Calculated properties

Ba2PdTeO6 (Fm-3m) was studied in hybrid DFT (HSE06), where its calculated energy gap equals 1.4 eV.